DFT results

formula, symmetry, theory, unit cell volume [Å³], number of atoms in the cell, volume per atom [Å³]
InSnBi, I4mm, r²SCAN, 171.7, 6, 28.62